DFT results

formula; space group; system; method; remark; result
Bi₂GeO₅; #36; electrons in the conduction band; HSE06 + spin-orbit coupling; -; "Seebeck coefficient (1e+18 cm⁻³ doping, 900 K) -592 μV K⁻¹; Seebeck coefficient (1e+19 cm⁻³ doping, 900 K) -394 μV K⁻¹; Seebeck coefficient (1e+20 cm⁻³ doping, 900 K) -204 μV K⁻¹; Seebeck coefficient (1e+21 cm⁻³ doping, 900 K) -45 μV K⁻¹"
15R-ZnS; #160; electrons in the conduction band; r2SCAN + spin-orbit coupling; -; "Seebeck coefficient (1e+19 cm⁻³ doping, 900 K) -241 μV K⁻¹; Seebeck coefficient (1e+20 cm⁻³ doping, 900 K) -87 μV K⁻¹"
LaRhC₂; #76; electrons in the conduction band; HSE06 + spin-orbit coupling; -; "Seebeck coefficient (1e+18 cm⁻³ doping, 900 K) 41 μV K⁻¹; Seebeck coefficient (1e+19 cm⁻³ doping, 900 K) 29 μV K⁻¹; Seebeck coefficient (1e+20 cm⁻³ doping, 900 K) -84 μV K⁻¹; Seebeck coefficient (1e+21 cm⁻³ doping, 900 K) -143 μV K⁻¹"
BaTiO₃; #11; holes; HSE06 + spin-orbit coupling; -; "Seebeck coefficient (1e+18 cm⁻³ doping, 900 K) 802 μV K⁻¹; Seebeck coefficient (1e+19 cm⁻³ doping, 900 K) 603 μV K⁻¹; Seebeck coefficient (1e+20 cm⁻³ doping, 900 K) 406 μV K⁻¹; Seebeck coefficient (1e+21 cm⁻³ doping, 900 K) 215 μV K⁻¹"
Bi₃SbSe₆; #11; holes; HSE06 + spin-orbit coupling; -; "Seebeck coefficient (1e+18 cm⁻³ doping, 900 K) -62 μV K⁻¹; Seebeck coefficient (1e+19 cm⁻³ doping, 900 K) 473 μV K⁻¹; Seebeck coefficient (1e+20 cm⁻³ doping, 900 K) 318 μV K⁻¹; Seebeck coefficient (1e+21 cm⁻³ doping, 900 K) 136 μV K⁻¹"
Zr₂NiP₂; #194; holes; r2SCAN + spin-orbit coupling; The undoped crystal's own electrons and holes change the coefficient by 10 μV/K or more up to 10²¹ per cm³ at 300 K, up to 10²¹ at 600 K and up to 10²¹ at 900 K, and the second set's often at heavier doping and lower temperature too. Those values, of which some even have their sign reversed, hang on the overlap, and on giving electrons and holes the same relaxation time. r2SCAN can close a real gap. HSE06 gives these bands no gap; "Seebeck coefficient (1e+18 cm⁻³ doping, 900 K) -29 μV K⁻¹; Seebeck coefficient (1e+19 cm⁻³ doping, 900 K) -29 μV K⁻¹; Seebeck coefficient (1e+20 cm⁻³ doping, 900 K) -27 μV K⁻¹; Seebeck coefficient (1e+21 cm⁻³ doping, 900 K) -7 μV K⁻¹"
RbZn(HSeO3)2Br; P2/c; holes; HSE06 + spin-orbit coupling; -; "Seebeck coefficient (1e+18 cm⁻³ doping, 900 K) 750 μV K⁻¹; Seebeck coefficient (1e+19 cm⁻³ doping, 900 K) 551 μV K⁻¹; Seebeck coefficient (1e+20 cm⁻³ doping, 900 K) 352 μV K⁻¹; Seebeck coefficient (1e+21 cm⁻³ doping, 900 K) 150 μV K⁻¹"
Ba2DyBiO6; Fm-3m; electrons; HSE; -; "Seebeck coefficient (1e+18 cm⁻³ doping, 900 K) -634 μV K⁻¹; Seebeck coefficient (1e+19 cm⁻³ doping, 900 K) -436 μV K⁻¹; Seebeck coefficient (1e+20 cm⁻³ doping, 900 K) -248 μV K⁻¹; Seebeck coefficient (1e+21 cm⁻³ doping, 900 K) -94 μV K⁻¹"
hexagonal BaZrSe₃; -; holes; r2SCAN + spin-orbit coupling; The undoped crystal's own electrons and holes change the coefficient by 10 μV/K or more up to 10¹⁹ per cm³ at 300 K, up to 10²⁰ at 600 K and up to 10²⁰ at 900 K, and the second set's often at heavier doping and lower temperature too. Those values hang on the gap, and on giving electrons and holes the same relaxation time. r2SCAN can close a real gap. HSE06 gives these bands a gap of 0.02 eV; "Seebeck coefficient (1e+18 cm⁻³ doping, 900 K) 5 μV K⁻¹; Seebeck coefficient (1e+19 cm⁻³ doping, 900 K) 12 μV K⁻¹; Seebeck coefficient (1e+20 cm⁻³ doping, 900 K) 79 μV K⁻¹; Seebeck coefficient (1e+21 cm⁻³ doping, 900 K) 155 μV K⁻¹"
Zn₃BeSe₄; #121; electrons in the conduction band; HSE06 + spin-orbit coupling; -; "Seebeck coefficient (1e+18 cm⁻³ doping, 900 K) -408 μV K⁻¹; Seebeck coefficient (1e+19 cm⁻³ doping, 900 K) -218 μV K⁻¹; Seebeck coefficient (1e+20 cm⁻³ doping, 900 K) -80 μV K⁻¹"
Rb₂TeSe₂; #36; holes; r2SCAN + spin-orbit coupling; The undoped crystal's own electrons and holes change the coefficient by 10 μV/K or more up to 10¹⁹ per cm³ at 900 K, and the second set's often at heavier doping and lower temperature too. Those values hang on the gap, and on giving electrons and holes the same relaxation time. r2SCAN usually makes a gap too narrow. HSE06 gives these bands a gap of 1.41 eV; "Seebeck coefficient (1e+18 cm⁻³ doping, 900 K) 64 μV K⁻¹; Seebeck coefficient (1e+19 cm⁻³ doping, 900 K) 512 μV K⁻¹; Seebeck coefficient (1e+20 cm⁻³ doping, 900 K) 332 μV K⁻¹; Seebeck coefficient (1e+21 cm⁻³ doping, 900 K) 141 μV K⁻¹"
C₃H₄KN₇O; #4; electrons in the conduction band; HSE06 + spin-orbit coupling; The electrons are so heavy that they may hop rather than move in bands, which the calculation assumes; "Seebeck coefficient (1e+18 cm⁻³ doping, 900 K) -789 μV K⁻¹; Seebeck coefficient (1e+19 cm⁻³ doping, 900 K) -590 μV K⁻¹; Seebeck coefficient (1e+20 cm⁻³ doping, 900 K) -392 μV K⁻¹; Seebeck coefficient (1e+21 cm⁻³ doping, 900 K) -193 μV K⁻¹"